Simulation summary

Tb3GaTe2 (C2/m) | r²SCAN+rVV10 | bulk modulus: 62 GPa
Mg₂Al₂Te₂S₃ (P-3m1, trigonal) | DFT-HSE06 | theoretical layer band gap: 3.25 eV
HgGeS (P3m1, trigonal), -2.4% biaxial strain in the (0001) plane | r²SCAN+rVV10 (remark: without LO-TO splitting) | highest zone-center phonon: 394 cm⁻¹
La3ReO8 (Cmcm) | DFT-HSE06 | theoretical band gap: 3.22 eV
Mg2Hf3N (R3m) | DFT-r2SCAN (remark: the magnetic order is undecided) | largest atomic moment: 0.25 μB | magnetisation: 0.07 T | size of the spin polarisation at Fermi level: 11 % | lead of parallel spins over the best other order: 3 meV per magnetic atom
ThZr₅Ni₂ (Cm, monoclinic) | DFT-r2SCAN | volume: 20.9 Å³ per atom
LuTiGe (P4/nmm, tetragonal) | DFT-r2SCAN | volume: 19.9 Å³ per atom
sulvanite-type Cu₃VTe₄, native Cu interstitial (Cuᵢ) | r²SCAN+rVV10 with HSE06 band edges | transition level above valence band (+1/0): 0.70 eV | transition level below conduction band (+1/0): 0.39 eV
BiMo₂O₇(O₃) (P2₁/m, monoclinic) | RPA, on the try's structure (remark: too small to rank the orders) | lead of parallel spins by the RPA: 0.0 meV per magnetic atom
YMg3Pd12 (P4/mmm) | DFT-r2SCAN | mean interband ε2 from 800 to 2500 nm: 31
cubic antiperovskite Ca₃SnO | DFT-r2SCAN | highest mode slope: 9.3 cm-1/GPa | highest mode Gruneisen parameter: 1.90 | least Gruneisen parameter of modes from 50 cm-1: 0.8 | bulk modulus: 60 GPa
BZT (Ba₃ZnTa₂O₉) | DFT-r2SCAN | nearest neighbours (Ta–O): 1.93 Å | nearest neighbours (Zn–O): 2.14 Å | nearest neighbours (Ba–O): 2.88 Å
C₄H₁₂Cl₃N₄O₂Rh (P-1, triclinic) | r²SCAN+rVV10 | mean Bader charge (Rh): 1.18 e | mean Bader charge (C): 0.66 e | mean Bader charge (O): -0.81 e | mean Bader charge (N): -0.94 e | mean Bader charge (H): 0.28 e | mean Bader charge (Cl): -0.62 e
Mn₂Se₃S (Pm, monoclinic) | r²SCAN+rVV10 | mean Bader charge (Mn): 1.20 e | mean Bader charge (Se): -0.55 e | mean Bader charge (S): -0.76 e
defect chalcopyrite ZnIn₂Se₄, at 300 K | r²SCAN+rVV10 | frequency below which heat is carried (50%): 34 cm-1 | frequency below which heat is carried (90%): 66 cm-1
wolframite-type MnMoO4 (P2/c) | revPBE+D3 (remark: D3 may have made this false; in its own antiferromagnetic order) | magnetic moment: 0.00 μB per atom